First-principles data

r2SCAN gives CuBeAlO3 (R3m) (temperature: 300, grain: 20) a lattice thermal conductivity along c at 300 K by the Boltzmann equation in r2SCAN of 61.39 W/(m K).

r2SCAN predicts that Rh$_3$Ti$_2$Sc (P4/mmm, #123) has a resistivity times mean free path along worst axis of 12.0 ×10⁻¹⁶ Ω m².

r2SCAN gives Ca2LaNbO6 (R3) (at 600 K) a cubic forces at classical thermal displacements percent of harmonic of 24, a four phonon percent of heat carrying phonons scattering of 7 and a tunnelling percent of conductivity of 30.

r²SCAN with HSE06 band edges predicts that Sn vacancy in Ga4SnS7 (Pc) (remark: further charges may be stable) has a unpaired electrons (charge +2) of 0.00, a unpaired electrons (charge -1) of 1 and a unpaired electrons (charge -2) of 0.00.

r2SCAN predicts that ZnRhZrSc (F-43m, #216) has an interband ε2 (0.5 eV) of 65, an interband ε2 (0.75 eV) of 52, an interband ε2 (1 eV) of 52, an interband ε2 (1.25 eV) of 25, an interband ε2 (1.5 eV) of 15 and an interband ε2 (2 eV) of 8.4.

HSE06 gives a random alloy of Y1.5Lu0.5O3 (Ia-3) a theoretical band gap with spin-orbit coupling of 5.39 eV, a theoretical least direct gap of 5.62 eV, a theoretical gap bowing of 0.22 eV and a bowing with spin-orbit coupling of 0.81 eV.

r²SCAN+U+rVV10 gives Cs2GaVBr6 (Fm-3m) a theoretical band gap of 0.91 eV.

r²SCAN+U predicts that Mo$_2$NpNaO$_8$ (I-4, #82) has an energy above hull of 3 meV/atom and a density of 5.98 g/cm³.

r²SCAN with HSE06 band edges predicts that the YC$_2$–Si(111) interface (remark: this method failed its lab check) has an electron barrier of 0.65 eV and a hole barrier of 0.47 eV.

r2SCAN gives In$_2$Ni$_9$Y (P4/mbm, #127) a log moment slope with log volume of 1.81 and a hydrostatic bulk modulus of 156 GPa.

HSE06 predicts that MnSnN2 (Pna21) has a theoretical band gap of 1.43 eV.

PBEsol+DMFT gives the (100) surface of Ta5Mo4 (I4/mmm) (4.8 Å film) a largest lasting moment of a d shell in the paramagnet of 0.269 μB, a largest instantaneous moment of a d shell of 1.831 μB and a mass enhancement of the quasiparticles of 1.148.

r²SCAN+rVV10 gives LaY4As5 (C2/m) a mean Bader charge (La) of 1.65 e, a mean Bader charge (Y) of 1.83 e and a mean Bader charge (As) of -1.79 e.

r2SCAN predicts that ZnHf$_2$ (I4/mmm, #139) has a formation energy of -0.21 eV per atom.

r²SCAN+rVV10 shifted to the HSE06 gap predicts that ScPdKCl$_6$ (P312, #149) has a theoretical onset above band gap of 0.12 eV, an onset of direct absorption at 10 per μm of 3.56 eV, a direct absorption at 589 nm of 0.00 per μm and an efficiency of an ideal solar cell 0.5 μm thick by direct absorption of 3.2 %.

r2SCAN predicts that Co$_2$WVSb$_2$ (P-4m2, #115) has a net magnetic moment of 0.50 μB per atom.

r²SCAN with spin–orbit coupling gives holes in ScLaS$_3$ (Pnma, #62) a Seebeck coefficient at 300 K (doping 1e+18 per cm³) of 436 μV/K, a Seebeck coefficient at 300 K (doping 1e+19 per cm³) of 245 μV/K, a Seebeck coefficient at 300 K (doping 1e+20 per cm³) of 97 μV/K and a Seebeck coefficient at 300 K (doping 1e+21 per cm³) of 51 μV/K.

r²SCAN with HSE06 band edges predicts that a missing arsenic atom in Ca$_4$AsPO (I4mm, #107) (remark: further charges may be stable) has a zero phonon line (electron capture at charge +2) of 1.07 eV, a relaxation energy (electron capture at charge +2) of 0.40 eV, a mean phonon energy (electron capture at charge +2) of 32 meV, a lower bound on the Huang Rhys factor (electron capture at charge +2) of 12.6, a classical barrier to nonradiative capture (electron capture at charge +2) of 0.28 eV and an emission peak if radiative (electron capture at charge +2) of 0.67 eV.

r²SCAN+rVV10 predicts that Sb$_4$Se$_3$ (R-3m, #166) has a permittivity at 633 nm (ε1) of 23 and a permittivity at 633 nm (ε2) of 33.

HSE06 predicts that VZrCrO6 (#102) has a sizes of the largest moments within atomic spheres (Cr) of 2.39 μB and a sizes of the largest moments within atomic spheres (V) of 0.11 μB.

r2SCAN predicts that a nickel-on-cadmium substitution in CdCu$_2$GeTe$_4$ (I-42m, #121) (1-in-4 replacement) (remark: doubtful: the moment doesn't fit the electron count, so bands are partly filled on this k-mesh) has a net spin moment of the cell of 1.185 μB and a largest spin moment on one atom of 0.822 μB.

r2SCAN gives PtPdRh$_2$ (P4mm, #99) a states at Fermi level with spin-orbit coupling of 1.48 per eV per atom.

r2SCAN predicts that Nb$_2$Ge (Pnma, #62) (nonmagnetic calculation) has a volume of 17.1 Å³ per atom.

r2SCAN predicts that MgRh4Zn2Ge (P4/mmm) has a shear modulus of 90.2 GPa, a Young's modulus of 232 GPa, a Poisson ratio of 0.29, a density of 9.75 g/cm³, a hydrostatic bulk modulus of 183 GPa and a universal anisotropy index of 0.09.

r²SCAN+rVV10 predicts that PbTl$_3$Cs$_3$Cl$_8$ (R-3m, #166) has a field gradient Vzz (Cs) of -7.57 ×10²¹ V/m², a field gradient's asymmetry (Cs) of 0.16, a quadrupole coupling size (Cs) of 0.628 MHz, a highest NQR line (Cs) of 0.134 MHz, a field gradient Vzz (Tl) of 4.79 ×10²¹ V/m² and a field gradient's asymmetry (Tl) of 0.20.

HSE06 predicts that the Fe$_3$LaBa$_2$O$_9$ (10-11) surface (P-3m1, #164) (top layer half a plane of FeO$_2$, then LaO, FeO$_2$ and BaO, from the bulk band edges) has a surface ionization energy of 4.88 eV.

rev-vdW-DF2 predicts that PdBaSbO6 (#149) has a density of states within about 0.2 eV of the Fermi level of 0.846 states/eV per atom.

HSE06 predicts that VMnKS$_3$ (Cmcm, #63) has a theoretical band gap of 1.26 eV.

MACE-MPA-0+D3(BJ) (machine-learned potential) predicts that AlLa$_2$SbTe$_6$ (Cm, #8) has a volume of 34.6 Å³ per atom.

r2SCAN gives the RbYSeO$_3$Cl$_2$ (011) surface (P-1, #2) (top layer Cl, then O, from the bulk band edges) a surface ionization energy of 7.66 eV.

r2SCAN gives a random alloy of Ni$_{0.125}$Mg$_{0.875}$S (Fm-3m, #225) a volume of 17.2 Å³ per atom.

r2SCAN predicts that Gd$_3$B$_2$O$_6$F$_3$ (C2/c, #15) has a Curie Weiss temperature of -0.38 K.